First-principles data

mBEEF predicts that triclinic CuAlSSe (No. 1) (ordered P1 structure with 58% unlike-atom pairs) (remark: doubtful: it includes the strain energy of another functional's geometry) has an energy relative to the I212121 ordering of -0.246 meV per atom.